Simulation summary

| crystal | symmetry | theory | result |
|---|---|---|---|
| Pt3SeS5 | P3m1 | r2SCAN+D3(BJ) | volume of the unit cell 170.6 Å³; number of formula units Z 1 |
| Bi2Sb2Te3 | R-3m | r2SCAN+rVV10 | volume of the unit cell (hexagonal axes, Z = 3) 700.2 Å³; volume per atom 33.34 Å³ |
| CuAl3W10Ti2 | Fmm2 | SevenNet-0 (machine-learned potential) | volume of the unit cell (64 atoms) 989.4 Å³; volume per atom 15.46 Å³ |
| V2NbSi | Ama2 | PET-MAD-S 1.6 (machine-learned potential) | volume of the unit cell 224.8 Å³; number of formula units Z 4 |
| NbGaO3 | C2/m | r²SCAN | volume of the unit cell (Z = 4) 289.0 Å³ |
| Zn3Au4Sc | P4/mmm | r²SCAN | volume of the unit cell 132.6 Å³; number of formula units Z 1 |
| NbHf2O6 | P21/c | r²SCAN | volume of the unit cell 418.0 Å³; number of formula units Z 4; volume per atom 11.61 Å³ |
| Pb2SSe | I41/amd | r²SCAN | volume of the unit cell 449.3 Å³; number of formula units Z 4 |
| Sr2Sn4SbAs3 | Cm | HSE | volume of the unit cell 582.7 Å³; number of formula units Z 2 |
| Sc2SnSe | R-3m | PET-OMat-S (machine-learned potential) | volume of the unit cell (hexagonal axes, 12 atoms) 271.5 Å³; volume per atom 22.63 Å³ |
| Ga2Al3P3As2 | Imm2 | PET-OMAD-S (machine-learned potential) | volume of the unit cell (20 atoms) 425.3 Å³; volume per atom 21.27 Å³ |
| TiZrBa2O6 | P4/mmm | PET-MAD-S 1.6 (machine-learned potential) | volume of the unit cell 138.2 Å³; number of formula units Z 1; volume per atom 13.82 Å³ |
| HgAuLu2 | Fm-3m | r²SCAN | volume of the unit cell (16 atoms) 362.1 Å³ |
| AlGaNAs | P2221 | GGA-PBEsol | volume of the unit cell 127.9 Å³; number of atoms in the cell 8 |
| Rb2HOBr | P21/m | r²SCAN | volume of the unit cell 264.0 Å³; number of formula units Z 2 |
| AgCsTe | P63/mmc | WC | volume of the unit cell 215.8 Å³; number of formula units Z 2; volume per atom 35.96 Å³ |
| Y4S3 | R-3m | r2SCAN+rVV10 | volume of the unit cell (hexagonal axes) 483.6 Å³; number of formula units Z 3 |
| Li3AuF4 | I4/mmm | GGA-PBE | volume of the unit cell 188.2 Å³; number of formula units Z 2 |
| Ni3Ti5 | I4/mcm | r²SCAN | volume of the unit cell 458.2 Å³; number of atoms in the cell 32 |
| inverse perovskite InPr3N | - | r2SCAN+rVV10 | volume of the unit cell (Z = 1) 129.6 Å³; volume per atom 25.92 Å³ |
| Ga3SmK3B12S12I | P6322 | SCAN | volume of the unit cell (64 atoms) 1340 Å³ |
| Si2As2Te5 | P-3m1 | r2SCAN+D4 | volume of the unit cell 237.5 Å³; number of formula units Z 1 |
| SiO2 | Pna21 | MACE-MPA-0 (machine-learned potential) | volume of the unit cell (12 atoms) 188.1 Å³ |
| Bi2SnAu3 | I4/mmm | r²SCAN | volume of the unit cell (Z = 2) 297.7 Å³ |